orthorhombic Y2Au in No. 62
functional: r2SCAN
electron–phonon mass-enhancement parameter λ: 0.45
relative contribution of the three lowest phonon branches to λ: 16 %
superconducting transition temperature: 0.42 K
superconducting Tc from anisotropic theory: 0.53 K
McMillan Tc: 0.50 K
Tc (Allen-Dynes): 0.51 K

B2 ScAg in No. 221
functional: r2SCAN
electron–phonon mass-enhancement parameter λ: 0.40
relative contribution of the three lowest phonon branches to λ: 67 %
superconducting transition temperature: 0.18 K
superconducting Tc from anisotropic theory: 0.20 K
McMillan Tc: 0.22 K
Tc (Allen-Dynes): 0.22 K

tetragonal Sr2Pb3 in No. 127
functional: PBEsol+SOC
electron–phonon mass-enhancement parameter λ: 0.64
relative contribution of the three lowest phonon branches to λ: 33 %
superconducting transition temperature: 1.1 K
superconducting Tc from anisotropic theory: 1.1 K
McMillan Tc: 1.3 K
Tc (Allen-Dynes): 1.3 K

LaPtSn in P-62m
functional: r2SCAN
electron–phonon mass-enhancement parameter λ: 0.18
relative contribution of the three lowest phonon branches to λ: 23 %
superconducting transition temperature: 0.00 K
superconducting Tc from anisotropic theory: 0.00 K
electronic specific heat coefficient γ including electron-phonon enhancement: 2.1 mJ/(K² mol of formula units)
sum of the spin-up and spin-down DOS at the Fermi energy: 0.25 per eV per atom